Calculated properties

At the DFT (r2SCAN) level, Cs3GdSb2O6 in P-3m1 (for T = 300 K) shows a cubic forces at classical thermal displacements percent of harmonic of 21, a four phonon percent of heat carrying phonons scattering of 11 and a tunnelling percent of conductivity of 6. At the r²SCAN+U level, MgFeSiO4 in Pnma (at 300 K) shows a cubic forces at classical thermal displacements percent of harmonic of 14, a four phonon percent of heat carrying phonons scattering of 5 and a tunnelling percent of conductivity of 8. According to DFT (r2SCAN), olivine Mn2GeS4 (for T = 300 K) has a cubic forces at classical thermal displacements percent of harmonic of 19, a four phonon percent of heat carrying phonons scattering of 9 and a tunnelling percent of conductivity of 12. According to r²SCAN+U, Fe2Ge3O8 in C2/m (at 300 K) has a cubic forces at classical thermal displacements percent of harmonic of 13, a four phonon percent of heat carrying phonons scattering of 4 and a tunnelling percent of conductivity of 3.